Calculated properties

Calculations on Au4BiSb (Amm2) with DFT-r2SCAN yield an imaginary part of the dielectric constant due to interband transitions at 3 eV of 13 and an imaginary part of the dielectric constant due to interband transitions at 5 eV of 5.6.

With HSE06 + spin-orbit coupling, we obtain for electron carriers in Mg2SnF6 (P-31m) a S at carrier concentration 1e+18 cm⁻³ and T = 600 K of -660 μV K⁻¹, a S at carrier concentration 1e+19 cm⁻³ and T = 600 K of -464 μV K⁻¹, a S at carrier concentration 1e+20 cm⁻³ and T = 600 K of -279 μV K⁻¹ and a S at carrier concentration 1e+21 cm⁻³ and T = 600 K of -124 μV K⁻¹.

With DFT-r2SCAN, we obtain for V2AuGa (P4/mmm) a small-sphere absorption in water over the 400–700 nm range of 10 μm²/μm³ and a small-sphere absorption in water over the 700–1350 nm range of 6.2 μm²/μm³.

Calculations on Cs3RbSiTe4 (P-43n) (spin polarisation off) with r2SCAN+rVV10 yield a compression modulus of 14 GPa.

Calculations on Pd2RhSn (I-4m2) with DFT-r2SCAN yield a reflectance (λ = 450 nm) of 52 %, a reflectance (λ = 550 nm) of 57 %, a reflectance (λ = 633 nm) of 57 % and a reflectance (λ = 650 nm) of 57 %.

Calculations on a-Zn0.46In0.34Zr0.2O1.37 with r2SCAN with HSE06's shift (remark: a learned potential made the glass) yield a refractive index (633 nm) of 2.078.

With DFT-r2SCAN, we obtain for V3FeIr6 (P21/m) a saturation magnetisation μ_0M_s of 0.086 T and a spin polarization at the Fermi level of -14 %.

Calculations on CeAg3Br7 (Cm) with r2SCAN+rVV10 shifted to the HSE06 gap yield a refractive index n_b at 589 nm of 1.95, a RI (λ = 589 nm, ⊥ ab plane) of 2.09 and a refractive index for 589 nm light polarised parallel to the a-axis of 2.26.

Calculations on MgCrRh6 (P4/mmm) with DFT-r2SCAN yield a C11 of 310 GPa, a C12 of 169 GPa, a C13 of 167 GPa, a C33 of 303 GPa, a C44 of 138 GPa and a C66 of 151 GPa.

Calculations on MgZnPbTiO6 (R3) with DFT-HSE06 yield a computed band gap of 3.30 eV.

With TM, we obtain for MgAg2F8 (I422) a mean atomic volume of 12.6 Å³/atom.

With r2SCAN+rVV10 with HSE06 band edges, we obtain for Ibam SiS2(110) on I4/mmm Bi2O2Se(103) a VBM of SiS2 relative to Bi2O2Se of -1.56 eV and a CBM of SiS2 relative to Bi2O2Se of 1.37 eV.